Calculated properties

| formula | symmetry | method | result |
|---|---|---|---|
| Mo3Rh4 | Cmcm | r2SCAN | unit cell volume 401.8 Å³; number of formula units Z 4 |
| O3-CoO2 | - | rVV10 | unit cell volume (hexagonal axes, 9 atoms) 90.75 Å³; volume per atom 10.08 Å³ |
| HfTaSi (hafnium tantalum silicide) | #38 | PBE | cell volume (Z = 4) 210.9 Å³ |
| Ca2Zn4S5Se | #156 | MACE-MPA-0 (machine-learned potential) | volume of the unit cell (12 atoms) 291.7 Å³ |
| WC-type NbN | - | r2SCAN | volume of the unit cell 21.64 Å³; number of atoms in the cell 2 |
| Pb3Hg2Se2Te3 | R3m | r2SCAN | unit cell volume (hexagonal axes, Z = 3) 899.4 Å³ |
| Mg3Te2S | Cc | PBEsol | unit cell volume 702.0 Å³; number of formula units Z 4 |
| CsRb2TcO4 (cesium rubidium technetium oxide) | #82 | HSEsol | volume of the unit cell (16 atoms) 348.7 Å³; volume per atom 21.79 Å³ |